Calculated properties

| compound | symmetry | method | result |
|---|---|---|---|
| wurtzite CdS | No. 186 | DFT-r2SCAN | square root of the 1D mean-square displacement of S at 0 K 5.4 pm; square root of the 1D mean-square displacement of S at 300 K 12.5 pm; square root of the 1D mean-square displacement of Cd at 0 K 4.7 pm; square root of the 1D mean-square displacement of Cd at 300 K 13.9 pm |
| ordered CuGaTe1.5Se0.5 | No. 5 | DFT-r2SCAN | square root of the 1D mean-square displacement of Te at 0 K 3.8 pm; square root of the 1D mean-square displacement of Te at 300 K 9.7 pm |
| GeO | No. 29 | DFT-r2SCAN | square root of the 1D mean-square displacement of O at 0 K 5.9 pm; square root of the 1D mean-square displacement of O at 300 K 10.8 pm; square root of the 1D mean-square displacement of Ge at 0 K 4.3 pm; square root of the 1D mean-square displacement of Ge at 300 K 10.2 pm |